| formula | symmetry | functional | remark | S (undoped, 600 K) [μV/K] | S (undoped, 900 K) [μV/K] |
|---|---|---|---|---|---|
| Co2TaScSb2 | Pmn2_1, #31 | r2SCAN with spin–orbit coupling | The undoped crystal's own electrons and holes change the coefficient by 10 μV/K or more up to 10¹⁹ per cm³ at 900 K, and the second set's often at heavier doping and lower temperature too. Those values hang on the gap, and on giving electrons and holes the same relaxation time. HSE06 gives these bands a gap of 1.21 eV | -36 | -137 |